Simulation summary

Mn3PtTe8 in R-3m, No. 166 by r2SCAN+rVV10 -> layer net moment 9.25 μB per formula unit, layer thickness between outermost nuclei 3.12 Å, layer strain when freed -1.7 %, layer spacing in the crystal 6.19 Å, shortest contact between layers 3.87 Å